Calculated properties

We ran r2SCAN+U on V3O4F2 (space group P-1) and found that its Curie transition temperature is 153 K, its T$_{MF}$ is 248 K, its paramagnetic Curie temperature θ$_{p}$ is 197 K, its bandwidth of the spin-wave dispersion is 191 meV, its D$_{sw}$ is 93 meV Å² and its A$_{ex}$ is 1.9 pJ/m.
We ran r2SCAN+U on ScV2O6 (space group Cm) and found that its Curie transition temperature is 4.7 K, its T$_{MF}$ is 14 K, its paramagnetic Curie temperature θ$_{p}$ is 14 K and its bandwidth of the spin-wave dispersion is 13 meV.
We ran r2SCAN+U on Cs2NaTi3F12 (space group R-3m) and found that its Curie transition temperature is 3.7 K, its T$_{MF}$ is 9.5 K, its paramagnetic Curie temperature θ$_{p}$ is 9.5 K and its bandwidth of the spin-wave dispersion is 7.5 meV.
When MoCsH$_{2}$Br$_{8}$ (space group P$\bar{1}$) is calculated with r2SCAN+U+rVV10, the Curie transition temperature is 12 K, the T$_{MF}$ is 22 K, the paramagnetic Curie temperature θ$_{p}$ is 22 K, the bandwidth of the spin-wave dispersion is 23 meV, the D$_{sw}$ is 47 meV Å² and the A$_{ex}$ is 0.06 pJ/m.
We ran r²SCAN on Ru$_{2}$CrV$_{5}$ (space group I4/mmm) and found that its Curie transition temperature is 329 K, its T$_{MF}$ is 444 K, its paramagnetic Curie temperature θ$_{p}$ is -236 K and its bandwidth of the spin-wave dispersion is 507 meV.
When Cr$_{3}$NbP$_{6}$O$_{24}$ (space group R3) is calculated with r2SCAN+U, the Curie transition temperature is 157 K, the T$_{MF}$ is 249 K, the paramagnetic Curie temperature θ$_{p}$ is 218 K, the bandwidth of the spin-wave dispersion is 180 meV, the D$_{sw}$ is 271 meV Å² and the A$_{ex}$ is 1.3 pJ/m.
We ran r2SCAN+U+rVV10 on PdMnCs$_{2}$Br$_{6}$ (space group Fm$\bar{3}$m) and found that its Curie transition temperature is 347 K, its T$_{MF}$ is 629 K, its paramagnetic Curie temperature θ$_{p}$ is -616 K and its bandwidth of the spin-wave dispersion is 192 meV.
We ran r2SCAN+U+rVV10 on VK$_{2}$Cl$_{6}$ (space group Immm) and found that its Curie transition temperature is 1.9 K, its T$_{MF}$ is 2.6 K, its paramagnetic Curie temperature θ$_{p}$ is 2.6 K, its bandwidth of the spin-wave dispersion is 3.4 meV, its D$_{sw}$ is 8.3 meV Å² and its A$_{ex}$ is 0.02 pJ/m.
We ran r²SCAN on TaNbCo4 (space group F-43m) and found that its Curie transition temperature is 710 K, its T$_{MF}$ is 925 K, its paramagnetic Curie temperature θ$_{p}$ is 925 K and its bandwidth of the spin-wave dispersion is 431 meV.
When orthorhombic gadolinium manganite is calculated with r2SCAN+U, the Curie transition temperature is 141 K, the T$_{MF}$ is 212 K, the paramagnetic Curie temperature θ$_{p}$ is 1.8 K, the bandwidth of the spin-wave dispersion is 58 meV, the D$_{sw}$ is 94 meV Å² and the A$_{ex}$ is 1.9 pJ/m. In experiments on it, the Curie-Weiss temperature is -34.4 K (orthorhombic perovskite, polycrystal, Curie-Weiss fit of susceptibility).
When MnAg$_{2}$K$_{3}$Cl$_{8}$ (space group P$\bar{3}$m1) is calculated with r²SCAN, the Curie transition temperature is 202 K, the T$_{MF}$ is 405 K, the paramagnetic Curie temperature θ$_{p}$ is 405 K and the bandwidth of the spin-wave dispersion is 79 meV.
When paramontroseite vanadium dioxide (space group Pnma) is calculated with r2SCAN+U, the Curie transition temperature is 98 K, the T$_{MF}$ is 134 K, the paramagnetic Curie temperature θ$_{p}$ is 134 K, the bandwidth of the spin-wave dispersion is 104 meV, the D$_{sw}$ is 117 meV Å² and the A$_{ex}$ is 1.5 pJ/m. In the lab, VO2 (rutile, P42/mnm) shows a Curie-Weiss temperature of -720 K (magnetic susceptibility).